Simulation summary

compound & space group & theory & remark & formation energy [eV per atom] & experiment \\
\hline
TiNi6In & P-6m2 & DFT-r2SCAN & - & -0.20 & - \\
TaAu3 & P4/mmm & DFT-r2SCAN & - & -0.07 & - \\
Mn2Pt5Al & Pbam & DFT-r2SCAN & - & -0.77 & - \\
P2S & P21/m & DFT (LDA) & doubtful: it includes the strain energy of another functional's geometry & -0.12 & P4S2 (phase not stated): formation enthalpy = -104 kJ/mol (298 K) \\
HfCoSn & P-62m & DFT-PBEsol & - & -0.51 & - \\
TeO3 & Pna2_1 & DFT-r2SCAN & - & -0.87 & TeO3 (R-3c): formation enthalpy = -348 kJ/mol, or -0.902 eV/atom (298 K) \\
Na2MnSnCl6 & R3 & PET-OMat-S (machine-learned potential) & - & -1.52 & - \\
Cd5(AsO4)3Cl & P6_3/m & DFT-r2SCAN & - & -1.45 & - \\
PbNpIrO6 & P-31c & DFT-r2SCAN & - & -1.88 & - \\
Ru2CdAl3 & Cmmm & r2SCAN-L & doubtful: it includes the strain energy of another functional's geometry & -0.39 & - \\
CaZnZr2N4 & Cmcm & DFT-r2SCAN & - & -1.40 & - \\
W3CoB4 & Pmm2 & DFT-r2SCAN & - & -0.32 & - \\
SrCaIrSi & R3m & r2SCAN+rVV10 & - & -0.61 & - \\
Ca2Ag & P-62m & DFT-HSE06 & doubtful: it includes the strain energy of another functional's geometry & -0.20 & - \\
CsTh2Te3 & P-3m1 & DFT-r2SCAN & - & -1.38 & - \\
ordered TiSi0.5Ge0.5 & C2/m & DFT-r2SCAN & - & -0.50 & - \\
Na4PbCe3S8 & R-3m & DFT-r2SCAN & - & -1.81 & - \\
Ag2PdSnF8 & P-1 & DFT-r2SCAN & - & -1.85 & - \\
Mg5Re2N8 & Pm & DFT-r2SCAN & - & -0.76 & - \\
MnGaTaO6 & P4_2nm & r2SCAN+U & - & -2.44 & - \\
K2TmSbTe4 & P2/m & r2SCAN+rVV10 & - & -1.12 & - \\
AgZnGa5 & C2/c & DFT-r2SCAN & - & 0.12 & - \\
Fe3Si & Fm-3m & revTPSS & - & -0.39 & formation enthalpy = -93.8 kJ/mol (298 K) \\
MgZr3Ir2NiIn2 & Amm2 & DFT (LDA) & - & -0.60 & - \\
PdPt2Sn4 & R-3m & DFT-r2SCAN & - & -0.50 & - \\
La2PtZn & Amm2 & PET-OMAD-S (machine-learned potential) & doubtful: it relaxed to a cell whose proportions differ from the given one's by over 8% & -0.76 & - \\
PdCuIn4 & I422 & PET-OMat-S (machine-learned potential) & - & -0.19 & - \\
AuSi & C2/m & DFT-r2SCAN & - & 0.01 & - \\
GaGePb & R-3m & PBEsol+D3(BJ) & doubtful: it includes the strain energy of another functional's geometry & 0.31 & - \\
Li2Ba2CeSe5 & C2/m & r2SCAN+rVV10 & - & -1.98 & - \\
Al2GeS & I-42d & DFT-r2SCAN & - & -0.51 & - \\
Sc2Ir3Ga & P6_3/mmc & DFT-r2SCAN & - & -0.91 & - \\